DFT results

With r²SCAN, we obtain for Mg3CuZn8 (space group R3m) a mean interband ε″ (800–2500 nm) of 54.
With r²SCAN, we obtain for NbRuPtCu (space group Pmmm) a mean interband ε″ (800–2500 nm) of 39.
Calculations on TiNiB (space group Cmcm) with r²SCAN yield a mean interband ε″ (800–2500 nm) of 24.
Calculations on FeNi4Cu3 (space group I4/mmm) with r²SCAN yield a mean interband ε″ (800–2500 nm) of 45.
With r²SCAN, we obtain for Hf2TiNbN (space group P4/mmm) a mean interband ε″ (800–2500 nm) of 38.
Calculations on Rb2Mo9S11 (space group R-3c) with r²SCAN yield a mean interband ε″ (800–2500 nm) of 5.6.
With r2SCAN+rVV10, we obtain for tellurium (space group Pm-3m) a mean interband ε″ (800–2500 nm) of 13.
With r²SCAN, we obtain for Pd6ZnSb2 (space group P-62m) a mean interband ε″ (800–2500 nm) of 31.
With r²SCAN, we obtain for Ag12InAl3 (space group P4/mmm) a mean interband ε″ (800–2500 nm) of 15.
Calculations on Y2Rh3Pt (space group R-3m) with r²SCAN yield a mean interband ε″ (800–2500 nm) of 52.
Calculations on YPt2Cu3 (space group Imm2) with r²SCAN yield a mean interband ε″ (800–2500 nm) of 39.
Calculations on La2Pd4CuP3 (space group P-4m2) with r²SCAN yield a mean interband ε″ (800–2500 nm) of 26.
With r²SCAN, we obtain for YHfPt4Si2 (space group Amm2) a mean interband ε″ (800–2500 nm) of 16.
With r²SCAN, we obtain for Sm2MgGe2 (space group P4/mbm) a mean interband ε″ (800–2500 nm) of 16.
With r²SCAN, we obtain for Fe2TiGe (space group P4/mmm) a mean interband ε″ (800–2500 nm) of 38.
Calculations on Pd5PtZn6 (space group Immm) with r²SCAN yield a mean interband ε″ (800–2500 nm) of 18.
With r²SCAN, we obtain for Ti4C2AsSe (space group P-6m2) a mean interband ε″ (800–2500 nm) of 31.
With r²SCAN, we obtain for GdZnIn (space group P63/mmc) a mean interband ε″ (800–2500 nm) of 20.
Calculations on Ba2InGaN (space group P21/m) with r2SCAN+rVV10 yield a mean interband ε″ (800–2500 nm) of 6.5.
With r²SCAN, we obtain for BaRuIrSi2 (space group I-4m2) a mean interband ε″ (800–2500 nm) of 12.
Calculations on ZrMnC (space group P-62m) with r²SCAN yield a mean interband ε″ (800–2500 nm) of 25.
With r²SCAN, we obtain for La5Pt5Au2 (space group C2/m) a mean interband ε″ (800–2500 nm) of 31.
Calculations on WPt6Au (space group P4/mmm) with r²SCAN yield a mean interband ε″ (800–2500 nm) of 61.
With r²SCAN, we obtain for La3Rh4Sb4 (space group Immm) a mean interband ε″ (800–2500 nm) of 22.